Calculated properties

Crystal, Space group, System, Theory, Remark, Result
Ga4CaO7, "C2/c, #15", "ε_[010] = +1.5%, uniaxial", GFN1-xTB (tight binding), -, strain energy 1.016 meV per atom; axial stress under uniaxial loading (tensile positive) 1.645 GPa
SiS, Cmc21, +0.75% uniaxial strain along [100], rVV10, -, strain energy 0.576 meV per atom; axial stress under uniaxial loading (tensile positive) 1.139 GPa
MoTi3Si4, "Pmmm, #47", "ε_biax = +3% in the (001) plane, all other strains zero", PET-MAD-S 1.6 (machine-learned potential), -, strain energy 22.54 meV per atom; mean biaxial stress (tension positive) 7.862 GPa
CuPtLa2, "Amm2, #38", "ε_biax = -3.6% in the (100) plane, all other strains zero", MACE-MPA-0 (machine-learned potential), -, strain energy 25.12 meV per atom; mean biaxial stress (tension positive) -4.824 GPa
Al4CO4, Cmc21, +2% uniaxial strain along [010], DFT (PBEsol), -, strain energy 1.833 meV per atom; axial stress under uniaxial loading (tensile positive) 2.375 GPa
C3H3N7O3, "P-1, #2", (100) plane strained biaxially by -0.8%, PET-MAD-S 1.6+D3(BJ) (machine-learned potential), -, strain energy 0.114 meV per atom; mean biaxial stress (tension positive) -0.218 GPa
ordered Mg0.5Zn0.5O, "R3m, #160", (0001) plane strained biaxially by -1.5%, PET-OMAD-S (machine-learned potential), -, strain energy 4.098 meV per atom; mean biaxial stress (tension positive) -3.726 GPa
ordered In0.6Ga0.4P0.4Sb0.6, "R3m, #160", "ε_[0001] = +1%, uniaxial", r2SCAN meta-GGA, -, strain energy 0.887 meV per atom; axial stress under uniaxial loading (tensile positive) 0.979 GPa
ZnNaCs2F6, "Fm-3m, #225", (111) plane strained biaxially by -0.5%, r2SCAN meta-GGA, -, strain energy 0.204 meV per atom; mean biaxial stress (tension positive) -0.416 GPa
Mo3S2Se4, "Cm, #8", "ε_biax = +2.25% in the (001) plane, all other strains zero", PET-OMat-S+D3(BJ) (machine-learned potential), -, strain energy 7.679 meV per atom; mean biaxial stress (tension positive) 2.684 GPa
RuCuAl, Imma, "+1% uniaxial strain along [001], other dimensions held", PET-OMat-S (machine-learned potential), -, strain energy 1.090 meV per atom; axial stress under uniaxial loading (tensile positive) 2.606 GPa
LiAg2SbS4, I-4, "+1% uniaxial strain along [110], other dimensions held", DFT (PBEsol), -, strain energy 0.524 meV per atom; axial stress under uniaxial loading (tensile positive) 0.740 GPa
Mg7S2Se2Te3, "R3m, #160", (11-20) plane strained biaxially by -1.5%, r2SCAN meta-GGA, -, strain energy 3.123 meV per atom; mean biaxial stress (tension positive) -1.161 GPa
AlGa5As4Sb2, "P3m1, #156", "ε_biax = +2.4% in the (0001) plane, all other strains zero", r2SCAN meta-GGA, -, strain energy 13.16 meV per atom; mean biaxial stress (tension positive) 3.500 GPa
ordered Sn0.5Ge0.5S2, "I-4, #82", (100) plane strained biaxially by +1.5%, DFT-LDA, -, strain energy 1.606 meV per atom; mean biaxial stress (tension positive) 0.781 GPa
Na3H2At, I4/mmm, -1% biaxial strain in the (001) plane, r2SCAN meta-GGA, -, strain energy 0.734 meV per atom; mean biaxial stress (tension positive) -0.579 GPa
Te, "P3_121, #152", "ε_[0001] = +1.2%, uniaxial", r2SCAN-L, -, strain energy 0.619 meV per atom; axial stress under uniaxial loading (tensile positive) 0.421 GPa
Cd3Ca2Se4Te, "Cm, #8", "ε_[100] = +0.75%, uniaxial", DFT (PBEsol), -, strain energy 0.323 meV per atom; axial stress under uniaxial loading (tensile positive) 0.557 GPa
h-BN, "P6_3/mmc, #194", [11-20]–[0001] shear strain: +3.6%, DFT-LDA, -, strain energy 0.213 meV per atom; shear stress 0.216 GPa
ordered Mg0.5Cd0.25Zn0.25O, "R-3m, #166", "ε_[0001] = +1%, uniaxial", r2SCAN meta-GGA, -, strain energy 0.845 meV per atom; axial stress under uniaxial loading (tensile positive) 2.751 GPa
SnAlFe14, "Cmmm, #65", (010) plane strained biaxially by -2%, r2SCAN meta-GGA, doubtful, strain energy 10.11 meV per atom; mean biaxial stress (tension positive) -7.143 GPa
In2Ca2S5, "P-3m1, #164", (0001) plane strained biaxially by +0.8%, PET-MAD-S 1.6+D3(BJ) (machine-learned potential), -, strain energy 0.985 meV per atom; mean biaxial stress (tension positive) 0.784 GPa
SnAg2BeTe4, "I-42m, #121", [100]–[001] shear strain: +2.25%, PET-OMAD-S (machine-learned potential), -, strain energy 0.971 meV per atom; shear stress 0.464 GPa
CuBa2O3, "Immm, #71", "ε_[001] = +1%, uniaxial", PET-MAD-S 1.6 (machine-learned potential), -, strain energy 0.590 meV per atom; axial stress under uniaxial loading (tensile positive) 1.098 GPa